First-principles data

SnCdAg₂S₄ (space group Pmn2₁); r2SCAN; per-axis u_rms of S at T = 0 K: 5.6 pm; per-axis u_rms of S at T = 300 K: 13.9 pm; per-axis u_rms of Ag at T = 0 K: 5.8 pm; per-axis u_rms of Ag at T = 300 K: 19.6 pm; per-axis u_rms of Cd at T = 0 K: 4.9 pm; per-axis u_rms of Cd at T = 300 K: 15.1 pm
BiY₂P (space group R3̄m); HSE06; computed band gap in the presence of spin-orbit coupling: 0.00 eV
C2H6BiN9OS (space group P-1); r2SCAN+rVV10; conduction-band mass along the layers: 1.3 m_e; me* (DOS): 3.8 m_e; Nc at 300 K: 1.8e+20 per cm³; CB1–CB2 separation: 0.18 eV; hole effective mass: 3.4 m_e; intralayer hole effective mass: 2.7 m_e
VRhIr (space group Cmcm); r2SCAN; interband ε2 averaged over 800–2500 nm: 53
La6As4P (space group Cmcm); r2SCAN+rVV10; As 4p-band center vs. EF (occupied states): -2.47 eV; 3p-projected electron count per P site in the occupied bands: 3.9; P 3p-band center vs. EF (occupied states): -2.68 eV
SrSe₂ (space group Pnma); r2SCAN+rVV10; VB1–VB2 splitting: 0.30 eV
Zr₃Y₄O₁₂ (space group P1̄), H in an interstitial position; HSE06 (remark: further charges may be stable); (+1/-1) transition level above the valence band: 3.64 eV; (+1/-1) transition level below the conduction band: 2.18 eV
scandium digermanide (space group Cmcm); r2SCAN; temperature coefficient of resistivity at 300 K: 0.36 % per K; resistivity ρ at T = 77 K: 2.9 μΩ·cm; ρ_wire (8 nm, 300 K, best of three axes): 24 μΩ·cm; current-weighted MFP at 300 K: 7.0 nm; Drude relaxation time at 300 K: 8.2 fs; κel at 300 K from the Wiedemann–Franz relation: 38 W/(m·K)
HfLaSbO₆ (space group P3̄1c); r2SCAN; u_rms of La along c at 298 K: 0.068 Å; u_rms of La perpendicular to c at 298 K: 0.088 Å; u_rms of Hf along c at 298 K: 0.087 Å; u_rms of Hf perpendicular to c at 298 K: 0.062 Å; u_rms of Sb along c at 298 K: 0.071 Å; u_rms of Sb perpendicular to c at 298 K: 0.060 Å
CdHgTe₂ (space group P4̄m2); GW (G0W0 from r2SCAN); computed minimum direct band gap: 0.73 eV; Z factor at the valence band edge: 0.72; quasiparticle weight at the conduction band minimum: 0.75; computed band gap in the presence of spin-orbit coupling: 0.49 eV; computed lowest direct bandgap including spin-orbit interaction: 0.49 eV
Hf₂La₂O₅S₂ (space group I4/mmm); r2SCAN; modulus of rigidity (G): 57 GPa; Young's modulus: 150 GPa
I41/a BaWO4(101) on Pm-3m LaAlO3(110), fit 4; r2SCAN+rVV10; interface separation energy: 0.817 J/m^2; d_min (film–substrate): 2.24 Å; dipole potential step across the interface: -2.53 eV
ScInN2 (space group I41/amd), at 2.5 GPa; BLYP; computed bandgap energy: 1.51 eV
SnTiY₂O₇ (space group Imma); r2SCAN; computed bandgap energy: 3.39 eV
PaGa₂InCl₈ (space group P2/m); r2SCAN+rVV10 shifted to the HSE06 gap; computed optical absorption onset relative to Eg: 0.30 eV; direct absorption onset at α = 10 μm⁻¹: 2.89 eV; direct contribution to the absorption coefficient at 589 nm: 0.00 per μm; theoretical maximum power conversion efficiency of a 0.5 μm thick solar cell from direct absorption: 11.3 %
Li2Mg(SeO3)2 (space group P-3); r2SCAN+SOC; valence-band spin splitting Δv: 0.00 meV; valence-band spin-splitting constant: 0.00 eV Å; spin-splitting energy ΔE (CB): 0.00 meV; conduction-band spin-splitting coefficient α: 0.00 eV Å
MgSrBaP₂ (space group Cmc2₁), temp. 600 K; r2SCAN+rVV10; median MFP of heat-carrying phonons: 20 nm; κ-weighted median phonon speed: 2.3 km/s; median lifetime of heat-carrying phonons: 8.3 ps
HoTlNa₂I₆ (space group R3); r2SCAN+rVV10; volume per atom: 39.9 Å³ per atom
NbTiHfN₃ (space group P3m1), N-site B (next to 3 Hf and 3 Nb), site fraction 1/27; HSE06 (remark: doubtful: the result may have an error that comes from the set-up or the analysis); density of states within about 0.4 eV of the Fermi energy: 0.274 states/eV per atom
Y3ScO6 (space group Ia-3), Mg on Sc's site, in the growth that favours it most; r2SCAN with HSE06 band edges; defect formation energy of the +1 charge state for EF at the valence band edge: 1.69 eV; defect formation energy of the 0 charge state for EF at the valence band edge: 2.06 eV; defect formation energy of the -1 charge state for EF at the valence band edge: 3.08 eV
La3Ni2Ga (space group P21/c); r2SCAN; avg. Bader vol. (La): 26.2 Å³; avg. Bader vol. (Ni): 21.7 Å³; avg. Bader vol. (Ga): 27.6 Å³
InCa₂SbN₄ (space group Pmn2₁); HSE06; formation energy from the elements: -0.33 eV per atom
MnCuCs₂Cl₆ (space group P4/nmm), temp. 300 K; r2SCAN+U+rVV10; a-axis lattice thermal conductivity: 0.99 W/(m·K); lattice thermal conductivity along [010]: 0.99 W/(m·K); κL along c: 0.58 W/(m·K)
InPtSb (space group P4/nmm); r2SCAN; EFG Vzz (In): 4.68 ×10²¹ V/m²; asymmetry parameter of the electric field gradient at In: 0.00; size of the In NMR quadrupolar coupling CQ: 87.4 MHz; highest In NQR frequency: 14.6 MHz; EFG Vzz (Sb): -5.37 ×10²¹ V/m²; asymmetry parameter of the electric field gradient at Sb: 0.00
SrPtCuAs2 (space group P4/nmm), neutral Cu vacancy, 30-atom cell; r2SCAN; density of states within about 0.4 eV of the Fermi energy: 0.312 states/eV per atom
CrMnMgS₄ (space group C2/c); r2SCAN; computed minimum direct band gap: 0.21 eV
Bi₁₆Al₃₁MoSb₁₆ (space group C2), (301̄) surface plane; r2SCAN+rVV10; E_surf: 0.67 J/m^2
La2Rh4NiPdB2 (space group I4/mmm); HISS; lowest Γ-point phonon frequency excluding acoustic modes (imaginary reported as negative): 69.56 cm-1
NdPd2As2 (space group I4/mmm); r2SCAN (remark: metallic, and in good metals electrons carry most of the heat); ratio of bulk modulus to shear modulus: 2.99; vl: 4.35 km/s; transverse speed of sound: 2.09 km/s; average elastic wave velocity vm: 2.35 km/s; Debye temperature (ΘD): 262 K; κL,min: 0.67 W/(m·K)
hexagonal boron nitride, Ptᵢ diffusion, neutral charge state; r2SCAN; migration energy barrier Em parallel to the (0 0 1) plane: 0.27 eV
MnZnSrSe₃ (space group Cmcm); r2SCAN (remark: elastically unstable); single-crystal elastic constant C44: -5.8 GPa; single-crystal elastic constant C55: 26.7 GPa; single-crystal elastic constant C66: 32.3 GPa
Ni₃Mn₃N₂ (space group C2); r2SCAN; total magnetic moment per atom: 0.00 μB/atom